Computed values

1. Cs3LiHg2Cl9 (space group P-3m1): r²SCAN+rVV10 DOS(EF) (with SOC) 0.53 per eV per atom